According to r²SCAN+U, Ca3Ti5O12 (C2/c, no. 15) has an elastic constant C46 of -1.8 GPa. According to r²SCAN+rVV10, Sr2HfS4 (Pbam, no. 55) has an elastic constant C44 of 37.2 GPa, an elastic constant C55 of 38.4 GPa and an elastic constant C66 of 36.0 GPa. According to r²SCAN, SrCd2 (Imma, no. 74) has an elastic constant C44 of 12.5 GPa, an elastic constant C55 of 19.1 GPa and an elastic constant C66 of 8.9 GPa. At the r²SCAN level, Mg8Ga2Al (Immm, no. 71) shows an elastic constant C44 of 29.9 GPa, an elastic constant C55 of 5.1 GPa and an elastic constant C66 of 28.8 GPa. According to r²SCAN+rVV10 and r²SCAN, Zn5In2Te8 (I-4m2, no. 119) has an elastic constant C11 of 75.5 GPa, an elastic constant C12 of 17.1 GPa, an elastic constant C13 of 32.6 GPa, an elastic constant C33 of 58.9 GPa, an elastic constant C44 of 28.5 GPa and an elastic constant C66 of 13.2 GPa. At the r²SCAN level, CaMg3Pd (Cmmm, no. 65) shows an elastic constant C11 of 75.7 GPa, an elastic constant C12 of 23.1 GPa, an elastic constant C13 of 41.2 GPa, an elastic constant C22 of 64.0 GPa, an elastic constant C23 of 33.4 GPa and an elastic constant C33 of 69.8 GPa. At the r²SCAN+U level, CoTiV4O12 (C2, no. 5) shows an elastic constant C46 of -3.2 GPa. According to r²SCAN+rVV10, MnTi2S6 (C2/m) has an elastic constant C11 of 43.2 GPa, an elastic constant C12 of 19.0 GPa, an elastic constant C13 of 43.4 GPa, an elastic constant C22 of 141 GPa, an elastic constant C23 of 20.3 GPa and an elastic constant C33 of 65.9 GPa. At the r²SCAN level, BiTa3(PO4)6 (R3, no. 146) shows an elastic constant C11 of 108 GPa, an elastic constant C12 of 30.0 GPa, an elastic constant C13 of 43.6 GPa, an elastic constant C33 of 75.0 GPa, an elastic constant C44 of 48.8 GPa and an elastic constant C14 of -16.2 GPa. At the r²SCAN+rVV10 level, Y6Sn2BiTe3 (C2/m, no. 12) shows an elastic constant C11 of 137 GPa, an elastic constant C12 of 20.3 GPa, an elastic constant C13 of 22.9 GPa, an elastic constant C22 of 108 GPa, an elastic constant C23 of 54.7 GPa and an elastic constant C33 of 104 GPa. According to r²SCAN, La3Pd4Sn7 (C2/m, no. 12) has an elastic constant C46 of 3.8 GPa. At the r²SCAN+rVV10 level, Gd6CoCl10 (P-1) shows an elastic constant C11 of 57.5 GPa, an elastic constant C12 of 8.4 GPa, an elastic constant C13 of 13.4 GPa, an elastic constant C22 of 58.1 GPa, an elastic constant C23 of 7.5 GPa and an elastic constant C33 of 49.2 GPa. According to r²SCAN, Sc2Ni2Rh4P (I4/mmm) has an elastic constant C11 of 271 GPa, an elastic constant C12 of 161 GPa, an elastic constant C13 of 145 GPa, an elastic constant C33 of 260 GPa, an elastic constant C44 of 33.4 GPa and an elastic constant C66 of 69.1 GPa. According to r²SCAN+rVV10, BaSiP2 (C2/c, no. 15) has an elastic constant C44 of 33.7 GPa, an elastic constant C55 of 33.8 GPa, an elastic constant C66 of 50.0 GPa, an elastic constant C15 of 0.2 GPa, an elastic constant C25 of 0.3 GPa and an elastic constant C35 of 0.1 GPa. According to r²SCAN, Sr2F5 (Ibam, no. 72) has an elastic constant C44 of 36.5 GPa, an elastic constant C55 of 41.0 GPa and an elastic constant C66 of 32.7 GPa. According to r²SCAN+rVV10, BiHg4S2Cl5 (P2_1, no. 4) has an elastic constant C11 of 37.5 GPa, an elastic constant C12 of 19.9 GPa, an elastic constant C13 of 16.1 GPa, an elastic constant C22 of 40.4 GPa, an elastic constant C23 of 19.4 GPa and an elastic constant C33 of 33.8 GPa. According to r²SCAN, TiPtAu (P4/nmm) has an elastic constant C11 of 231 GPa, an elastic constant C12 of 192 GPa, an elastic constant C13 of 142 GPa, an elastic constant C33 of 305 GPa, an elastic constant C44 of 75.9 GPa and an elastic constant C66 of 125 GPa. At the r²SCAN level, ScMg2Pd2 (C2/m, no. 12) shows an elastic constant C44 of 34.5 GPa, an elastic constant C55 of 33.9 GPa, an elastic constant C66 of 55.8 GPa, an elastic constant C15 of 16.0 GPa, an elastic constant C25 of -20.9 GPa and an elastic constant C35 of -10.1 GPa. At the r²SCAN+rVV10 level, yttrium tritelluride (YTe3) (Cmcm, no. 63) shows an elastic constant C44 of 14.5 GPa, an elastic constant C55 of 53.0 GPa and an elastic constant C66 of 15.4 GPa. At the r²SCAN level, BiNb3(PO4)6 (R3, no. 146) shows an elastic constant C15 of 1.4 GPa. According to r²SCAN+rVV10, C10H11BrN4 (P-1, no. 2) has an elastic constant C11 of 22.5 GPa, an elastic constant C12 of 9.9 GPa, an elastic constant C13 of 8.4 GPa, an elastic constant C22 of 17.4 GPa, an elastic constant C23 of 12.9 GPa and an elastic constant C33 of 19.1 GPa. According to r²SCAN, BaCoRhAs2 (I-4m2, no. 119) has an elastic constant C11 of 137 GPa, an elastic constant C12 of 27.7 GPa, an elastic constant C13 of 55.4 GPa, an elastic constant C33 of 96.1 GPa, an elastic constant C44 of 36.0 GPa and an elastic constant C66 of 36.1 GPa. According to r²SCAN+rVV10, MgIn2Se2S2 (R-3m) has an elastic constant C11 of 79.0 GPa, an elastic constant C12 of 32.5 GPa, an elastic constant C13 of 14.9 GPa, an elastic constant C33 of 48.8 GPa, an elastic constant C44 of 10.2 GPa and an elastic constant C14 of -2.9 GPa. At the r²SCAN level, Ca3AgAu2In3 (P-62m) shows an elastic constant C11 of 94.1 GPa, an elastic constant C12 of 42.0 GPa, an elastic constant C13 of 51.1 GPa, an elastic constant C33 of 63.4 GPa and an elastic constant C44 of 34.1 GPa. According to r²SCAN, La2FeCoGe2C (Cm, no. 8) has an elastic constant C46 of 8.1 GPa. According to r²SCAN, Ca2Pd2Si (Fdd2, no. 43) has an elastic constant C11 of 105 GPa, an elastic constant C12 of 61.6 GPa, an elastic constant C13 of 48.0 GPa, an elastic constant C22 of 103 GPa, an elastic constant C23 of 47.7 GPa and an elastic constant C33 of 99.7 GPa. According to r²SCAN, ThNi2H2 (P6/mmm, no. 191) has an elastic constant C11 of 186 GPa, an elastic constant C12 of 151 GPa, an elastic constant C13 of 97.2 GPa, an elastic constant C33 of 209 GPa and an elastic constant C44 of 29.7 GPa. According to r²SCAN, AgPdV2S4 (P-3m1, no. 164) has an elastic constant C11 of 122 GPa, an elastic constant C12 of 12.3 GPa, an elastic constant C13 of 52.1 GPa, an elastic constant C33 of 362 GPa, an elastic constant C44 of 19.3 GPa and an elastic constant C14 of 0.1 GPa. At the r²SCAN level, PdPtAgZn (P4mm, no. 99) shows an elastic constant C11 of 232 GPa, an elastic constant C12 of 106 GPa, an elastic constant C13 of 149 GPa, an elastic constant C33 of 182 GPa, an elastic constant C44 of 76.7 GPa and an elastic constant C66 of 51.8 GPa. At the r²SCAN level, Hf2MnSi2 (C2/m, no. 12) shows an elastic constant C46 of -0.2 GPa. According to r²SCAN, La4C2F5 (Immm, no. 71) has an elastic constant C12 of 54.5 GPa, an elastic constant C13 of 30.8 GPa, an elastic constant C22 of 111 GPa, an elastic constant C23 of 53.7 GPa and an elastic constant C33 of 96.8 GPa. According to r²SCAN, Ba2Ag2Ga3 (C2/m, no. 12) has an elastic constant C11 of 67.0 GPa, an elastic constant C12 of 30.8 GPa, an elastic constant C13 of 21.3 GPa, an elastic constant C22 of 79.2 GPa, an elastic constant C23 of 14.8 GPa and an elastic constant C33 of 62.0 GPa.